DFT results

[DFT-r2SCAN] Ga6 Tb1 [P4/nbm]: ρλ figure of merit along the worst transport axis = 59.4 ×10⁻¹⁶ Ω m²
[DFT-PBEsol] Au2 Ga1 Y3 [P4/mmm], ε_[100] = -0.75%, uniaxial: lowest zone-center optical phonon frequency (negative if imaginary) = 48.32 cm⁻¹
[DFT-r2SCAN] In19 Mg1 [P4/mmm]: L* = 96, CIELAB a* = 0.00, b* value = 0.00, C* (CIELAB color) = 0.00
[r2SCAN+rVV10 with HSE06 band edges] Ag1 Bi1 P2 Se6 [R-3], point defect I_Se, 18f site at (0.0, 0.37, 0.63) (remark: further charges may be stable): (+1/-1) thermodynamic transition level above the valence band edge = 1.07 eV, (+1/-1) thermodynamic transition level below the conduction band edge = 0.98 eV
[r2SCAN+rVV10] C6H12F6N2OSi [P21]: convex hull distance ΔE_hull = 108 meV per atom, cohesive energy = 4.56 eV atom⁻¹, ρ = 1.84 g/cc
[HSEsol] Al1 Au4 Ti1 [Cmmm]: compression modulus = 179 GPa
[DFT-r2SCAN] In3 Pt3 Sr1 [P63/m]: mean Bader atomic volume of strontium = 17.8 Å3, mean Bader atomic volume of platinum = 25.7 Å3, mean Bader atomic volume of indium = 23.8 Å3
[DFT-r2SCAN] Ga1 Hf1 O5 Sc1 [Cmc21]: cell volume per atom = 13 Å³ per atom
[DFT-HSE06] LiScMo2O8 [P-3m1]: theoretical smallest direct band-gap energy E_g,dir = 5.22 eV, bandgap calculated with spin–orbit coupling (SOC) = 5.20 eV
[DFT-r2SCAN] Ir4 Mg7 Y3 [C2/m]: unscreened plasma frequency = 3.26 eV, v_F,rms = 4.36 ×10⁵ m/s, ρ·λ = 22.0 ×10⁻¹⁶ Ω m², lowest free-carrier plasma energy = 2.79 eV, highest plasma frequency ω_p in any direction = 3.52 eV, product of resistivity and electron mean free path along the most favourable axis = 18.2 ×10⁻¹⁶ Ω m²
[DFT-r2SCAN] Y4Pt3Ag [Pm]: C11 = 142 GPa, C12 = 93.7 GPa, C13 = 71.7 GPa, C22 = 145 GPa, C23 = 83.3 GPa, C33 = 118 GPa
[DFT-r2SCAN] Ca2InGe2 [P4/mbm]: abs(C_Q) for In = 108 MHz, position of the highest-frequency peak in the indium NQR spectrum = 18.1 MHz, V_zz at the Ge nucleus = -14.6 ×10²¹ V/m², Ge quadrupolar asymmetry parameter η_Q = 0.18, abs(C_Q) for Ge = 69.0 MHz, position of the highest-frequency peak in the germanium NQR spectrum = 11.5 MHz
[DFT-r2SCAN] As3 Sc3 Sr1 [R-3c]: net magnetic moment μ = 0.0 Bohr magnetons per atom
[DFT-r2SCAN] As1 P1 Zn1 [I212121]: formation enthalpy = -0.2 eV atom⁻¹
[DFT-r2SCAN] Ba5 Ge6 Pd6 [Im-3m]: number of 5p electrons per barium atom in filled states = 6.0, occupied Ba 5p band center relative to the Fermi level = -13.94 eV, number of 4d electrons per palladium atom in filled states = 9.4, occupied Pd 4d band center relative to the Fermi level = -3.31 eV, number of 4s electrons per germanium atom in filled states = 1.5, occupied Ge 4s band center relative to the Fermi level = -8.72 eV
[r2SCAN+rVV10] Cl10 O1 Re2 Tl3 [I4/mmm]: convex hull distance ΔE_hull = 39 meV per atom, cohesive energy = 3.59 eV atom⁻¹, ρ = 5.41 g/cc, formation energy E_f calculated with spin–orbit coupling (SOC) = -1.110 eV atom⁻¹
[the RPA on formation and cohesion (on r2SCAN's orbitals)] anti-Ruddlesden-Popper Sr4Sb2O: RPA energy of formation ΔE_f = -1.81 eV atom⁻¹, atomisation energy per atom within the random phase approximation (RPA) = 3.81 eV atom⁻¹
[DFT-r2SCAN] MoCr2 [Fd-3m]: electronic DOS at the Fermi energy = 1.38 per eV per atom
[r2SCAN+U] Br6 Cd1 K1 Np1 [P-31c]: net magnetization = 0.14 T
[r2SCAN+U, with HSE06's ε∞] Mo1 O6 V3 [R3]: maximum electromechanical coupling coefficient k_t² = 0.6 %, piezoelectric voltage coefficient g_33 along the direction of its maximum = 12.0 mV m/N, (e31,f²/ε)_max = 0.1 GPa, maximum thickness-shear electromechanical coupling coefficient k² = 0.5 %
[r2SCAN+rVV10] AgAuSn2Te4 [P2/m]: imaginary part of the interband dielectric function at 3 eV = 23, imaginary part of the interband dielectric function at 5 eV = 3.2
[DFT-HSE06] Ba3 Hf2 Np1 O9 [P-3m1]: theoretical E_g = 3.7 eV
[DFT-r2SCAN] Ac1 Ir3 O12 Ra4 [C2/m]: convex hull distance ΔE_hull = 0.0 meV per atom, cohesive energy = 5.36 eV atom⁻¹, ρ = 9.72 g/cc, formation energy E_f calculated with spin–orbit coupling (SOC) = -2.132 eV atom⁻¹
[DFT-r2SCAN] strontium gallium sulfide (SrGa2S4) [Cccm]: rms displacement of Sr along the a axis at 298 K = 0.128 angstrom, b-axis RMS displacement of Sr at 298 K = 0.107 angstrom, root-mean-square displacement of strontium along the c axis at 298 K = 0.104 angstrom, rms displacement of Ga along the a axis at 298 K = 0.080 angstrom, b-axis RMS displacement of Ga at 298 K = 0.108 angstrom, root-mean-square displacement of gallium along the c axis at 298 K = 0.109 angstrom